Boltzmann equation in PET-OMat, on a structure that the potential relaxed and DFT didn't predicts that Lu3VO6 (Ia-3) (temperature: 300) has a mean lattice thermal conductivity κL at room temperature (BTE, machine learning potential) of 3.11 W m⁻¹ K⁻¹, a κL along the highest-κL direction (BTE, MLIP, 300 K) of 3.11 W m⁻¹ K⁻¹, a smallest eigenvalue of κ_lat (ML potential, phonon BTE, T = 300 K) of 3.11 W m⁻¹ K⁻¹, a ratio of maximum to minimum directional lattice thermal conductivity at room temperature from the Boltzmann transport equation with a machine learning interatomic potential of 1.00, a κL,avg (300 K, isotopically pure, BTE, MLIP) of 3.11 W m⁻¹ K⁻¹ and an average fractional linewidth Γ/ω at room temperature from the phonon BTE with an ML potential of 3.37 %.

Boltzmann equation in PET-OMat, on a structure that the potential relaxed and DFT didn't gives Li2HfTiIr2GeSi (R3m) (temperature: 300) a mean lattice thermal conductivity κL at room temperature (BTE, machine learning potential) of 8.84 W m⁻¹ K⁻¹, a κL along the highest-κL direction (BTE, MLIP, 300 K) of 9.51 W m⁻¹ K⁻¹, a smallest eigenvalue of κ_lat (ML potential, phonon BTE, T = 300 K) of 7.50 W m⁻¹ K⁻¹, a ratio of maximum to minimum directional lattice thermal conductivity at room temperature from the Boltzmann transport equation with a machine learning interatomic potential of 1.27, a κL,avg (300 K, isotopically pure, BTE, MLIP) of 8.95 W m⁻¹ K⁻¹ and an average fractional linewidth Γ/ω at room temperature from the phonon BTE with an ML potential of 0.75 %.

Boltzmann equation in PET-MAD, on a structure that the potential relaxed and DFT didn't predicts that potassium gold aluminum selenide (KAuAl2Se4) (No. 142) (temperature: 300) has a mean lattice thermal conductivity κL at room temperature (BTE, machine learning potential) of 0.64 W m⁻¹ K⁻¹, a κL along the highest-κL direction (BTE, MLIP, 300 K) of 0.80 W m⁻¹ K⁻¹, a smallest eigenvalue of κ_lat (ML potential, phonon BTE, T = 300 K) of 0.56 W m⁻¹ K⁻¹, a ratio of maximum to minimum directional lattice thermal conductivity at room temperature from the Boltzmann transport equation with a machine learning interatomic potential of 1.42, a κL,avg (300 K, isotopically pure, BTE, MLIP) of 0.65 W m⁻¹ K⁻¹ and an average fractional linewidth Γ/ω at room temperature from the phonon BTE with an ML potential of 2.99 %.

Boltzmann equation in PET-MAD, on a structure that the potential relaxed and DFT didn't gives calcium beryllium oxide (CaBeO2) (No. 152) (temperature: 300) a mean lattice thermal conductivity κL at room temperature (BTE, machine learning potential) of 8.39 W m⁻¹ K⁻¹, a κL along the highest-κL direction (BTE, MLIP, 300 K) of 9.35 W m⁻¹ K⁻¹, a smallest eigenvalue of κ_lat (ML potential, phonon BTE, T = 300 K) of 7.91 W m⁻¹ K⁻¹, a ratio of maximum to minimum directional lattice thermal conductivity at room temperature from the Boltzmann transport equation with a machine learning interatomic potential of 1.18, a κL,avg (300 K, isotopically pure, BTE, MLIP) of 8.47 W m⁻¹ K⁻¹ and an average fractional linewidth Γ/ω at room temperature from the phonon BTE with an ML potential of 1.88 %.

Boltzmann equation in PET-OMat, on a structure that the potential relaxed and DFT didn't predicts that SnVBO4 (No. 62) (temperature: 300) has a mean lattice thermal conductivity κL at room temperature (BTE, machine learning potential) of 4.83 W m⁻¹ K⁻¹, a κL along the highest-κL direction (BTE, MLIP, 300 K) of 5.89 W m⁻¹ K⁻¹, a smallest eigenvalue of κ_lat (ML potential, phonon BTE, T = 300 K) of 3.90 W m⁻¹ K⁻¹, a ratio of maximum to minimum directional lattice thermal conductivity at room temperature from the Boltzmann transport equation with a machine learning interatomic potential of 1.51, a κL,avg (300 K, isotopically pure, BTE, MLIP) of 4.89 W m⁻¹ K⁻¹ and an average fractional linewidth Γ/ω at room temperature from the phonon BTE with an ML potential of 1.84 %.

Boltzmann equation in PET-MAD, on a structure that the potential relaxed and DFT didn't predicts that diboron trioxide (No. 60) (temperature: 300) has a mean lattice thermal conductivity κL at room temperature (BTE, machine learning potential) of 78.69 W m⁻¹ K⁻¹, a κL along the highest-κL direction (BTE, MLIP, 300 K) of 88.48 W m⁻¹ K⁻¹, a smallest eigenvalue of κ_lat (ML potential, phonon BTE, T = 300 K) of 67.07 W m⁻¹ K⁻¹, a ratio of maximum to minimum directional lattice thermal conductivity at room temperature from the Boltzmann transport equation with a machine learning interatomic potential of 1.32, a κL,avg (300 K, isotopically pure, BTE, MLIP) of 80.52 W m⁻¹ K⁻¹ and an average fractional linewidth Γ/ω at room temperature from the phonon BTE with an ML potential of 0.39 %. Experiment gives B2O3 (amorphous) a thermal conductivity of 0.52 W/(m K) (298 K, hot-wire).

Boltzmann equation in PET-MAD, on a structure that the potential relaxed and DFT didn't predicts that Cs3RbHf2O6 (Ama2) (temperature: 300) has a mean lattice thermal conductivity κL at room temperature (BTE, machine learning potential) of 0.98 W m⁻¹ K⁻¹, a κL along the highest-κL direction (BTE, MLIP, 300 K) of 1.72 W m⁻¹ K⁻¹, a smallest eigenvalue of κ_lat (ML potential, phonon BTE, T = 300 K) of 0.58 W m⁻¹ K⁻¹, a ratio of maximum to minimum directional lattice thermal conductivity at room temperature from the Boltzmann transport equation with a machine learning interatomic potential of 2.96, a κL,avg (300 K, isotopically pure, BTE, MLIP) of 0.98 W m⁻¹ K⁻¹ and an average fractional linewidth Γ/ω at room temperature from the phonon BTE with an ML potential of 4.90 %.

Boltzmann equation in PET-MAD, on a structure that the potential relaxed and DFT didn't predicts that copper gold vanadium telluride (CuAu2VTe4) (No. 111) (temperature: 300) has a mean lattice thermal conductivity κL at room temperature (BTE, machine learning potential) of 2.71 W m⁻¹ K⁻¹, a κL along the highest-κL direction (BTE, MLIP, 300 K) of 2.90 W m⁻¹ K⁻¹, a smallest eigenvalue of κ_lat (ML potential, phonon BTE, T = 300 K) of 2.61 W m⁻¹ K⁻¹, a ratio of maximum to minimum directional lattice thermal conductivity at room temperature from the Boltzmann transport equation with a machine learning interatomic potential of 1.11, a κL,avg (300 K, isotopically pure, BTE, MLIP) of 2.72 W m⁻¹ K⁻¹ and an average fractional linewidth Γ/ω at room temperature from the phonon BTE with an ML potential of 2.44 %.